Within r2SCAN + SOC, negative charge carriers (e⁻) in Zn4In2O7 (P63/mmc) is found to have a 900 K Seebeck coefficient when doped to 1e+18 carriers per cubic centimeter of -418 uV/K and a 900 K Seebeck coefficient when doped to 1e+19 carriers per cubic centimeter of -225 uV/K. Within r2SCAN + SOC, negative charge carriers (e⁻) in MgSc2S4 (Fd-3m) is found to have a 900 K Seebeck coefficient when doped to 1e+18 carriers per cubic centimeter of -681 uV/K, a 900 K Seebeck coefficient when doped to 1e+19 carriers per cubic centimeter of -484 uV/K, a 900 K Seebeck coefficient when doped to 1e+20 carriers per cubic centimeter of -294 uV/K and a 900 K Seebeck coefficient when doped to 1e+21 carriers per cubic centimeter of -132 uV/K. Within HSE06 + SOC, electrons in BaCuGaF6 (C2) is found to have a 900 K Seebeck coefficient when doped to 1e+18 carriers per cubic centimeter of -570 uV/K, a 900 K Seebeck coefficient when doped to 1e+19 carriers per cubic centimeter of -373 uV/K and a 900 K Seebeck coefficient when doped to 1e+20 carriers per cubic centimeter of -186 uV/K. Within HSE06 + SOC, hole transport in C6H4Ag2N4 (P21/c) is found to have a 900 K Seebeck coefficient when doped to 1e+18 carriers per cubic centimeter of 797 uV/K, a 900 K Seebeck coefficient when doped to 1e+19 carriers per cubic centimeter of 599 uV/K, a 900 K Seebeck coefficient when doped to 1e+20 carriers per cubic centimeter of 402 uV/K and a 900 K Seebeck coefficient when doped to 1e+21 carriers per cubic centimeter of 213 uV/K. Electrons in La3AsS6 (Cmc21) was studied in r2SCAN + SOC, where its 900 K Seebeck coefficient when doped to 1e+18 carriers per cubic centimeter equals -742 uV/K, its 900 K Seebeck coefficient when doped to 1e+19 carriers per cubic centimeter equals -544 uV/K, its 900 K Seebeck coefficient when doped to 1e+20 carriers per cubic centimeter equals -346 uV/K and its 900 K Seebeck coefficient when doped to 1e+21 carriers per cubic centimeter equals -150 uV/K. Within r2SCAN + SOC, negative charge carriers (e⁻) in GaAl2P3 (Cc) is found to have a 900 K Seebeck coefficient when doped to 1e+18 carriers per cubic centimeter of -632 uV/K, a 900 K Seebeck coefficient when doped to 1e+19 carriers per cubic centimeter of -434 uV/K, a 900 K Seebeck coefficient when doped to 1e+20 carriers per cubic centimeter of -243 uV/K and a 900 K Seebeck coefficient when doped to 1e+21 carriers per cubic centimeter of -96 uV/K. Negative charge carriers (e⁻) in In3(BF4)F2 (Cmcm) was studied in r2SCAN + SOC, where its 900 K Seebeck coefficient when doped to 1e+18 carriers per cubic centimeter equals -696 uV/K, its 900 K Seebeck coefficient when doped to 1e+19 carriers per cubic centimeter equals -498 uV/K, its 900 K Seebeck coefficient when doped to 1e+20 carriers per cubic centimeter equals -302 uV/K and its 900 K Seebeck coefficient when doped to 1e+21 carriers per cubic centimeter equals -127 uV/K. Within r2SCAN + SOC, electrons in Sb2Te3 (P-3m1) (remark: The undoped crystal's own electrons and holes change the coefficient by 10 μV/K or more up to 10¹⁸ per cm³ at 300 K, up to 10¹⁹ at 600 K and up to 10²⁰ at 900 K, and the second set's often at heavier doping and lower temperature too. Those values hang on the gap, and on giving electrons and holes the same relaxation time. r2SCAN usually makes a gap too narrow. HSE06 gives these bands a gap of 0.16 eV) is found to have a 900 K Seebeck coefficient when doped to 1e+18 carriers per cubic centimeter of -5 uV/K, a 900 K Seebeck coefficient when doped to 1e+19 carriers per cubic centimeter of -60 uV/K, a 900 K Seebeck coefficient when doped to 1e+20 carriers per cubic centimeter of -173 uV/K and a 900 K Seebeck coefficient when doped to 1e+21 carriers per cubic centimeter of -125 uV/K. Hole transport in SrAl2Si2O8 (C2/c) was studied in HSE06 + SOC (remark: The holes are so heavy that they may hop rather than move in bands, which the calculation assumes), where its 900 K Seebeck coefficient when doped to 1e+18 carriers per cubic centimeter equals 822 uV/K, its 900 K Seebeck coefficient when doped to 1e+19 carriers per cubic centimeter equals 624 uV/K, its 900 K Seebeck coefficient when doped to 1e+20 carriers per cubic centimeter equals 425 uV/K and its 900 K Seebeck coefficient when doped to 1e+21 carriers per cubic centimeter equals 230 uV/K. Within r2SCAN + SOC, negative charge carriers (e⁻) in In6MoO12 (R-3) is found to have a 900 K Seebeck coefficient when doped to 1e+18 carriers per cubic centimeter of -808 uV/K, a 900 K Seebeck coefficient when doped to 1e+19 carriers per cubic centimeter of -610 uV/K, a 900 K Seebeck coefficient when doped to 1e+20 carriers per cubic centimeter of -411 uV/K and a 900 K Seebeck coefficient when doped to 1e+21 carriers per cubic centimeter of -212 uV/K. Within r2SCAN + SOC, hole transport in MgS2O7 (P-1) (remark: The holes are so heavy that they may hop rather than move in bands, which the calculation assumes) is found to have a 900 K Seebeck coefficient when doped to 1e+18 carriers per cubic centimeter of 806 uV/K, a 900 K Seebeck coefficient when doped to 1e+19 carriers per cubic centimeter of 607 uV/K, a 900 K Seebeck coefficient when doped to 1e+20 carriers per cubic centimeter of 408 uV/K and a 900 K Seebeck coefficient when doped to 1e+21 carriers per cubic centimeter of 207 uV/K. Within r2SCAN + SOC, electrons in Na2SrMg(PO4)2 (C2/c) is found to have a 900 K Seebeck coefficient when doped to 1e+18 carriers per cubic centimeter of -541 uV/K, a 900 K Seebeck coefficient when doped to 1e+19 carriers per cubic centimeter of -344 uV/K and a 900 K Seebeck coefficient when doped to 1e+20 carriers per cubic centimeter of -162 uV/K.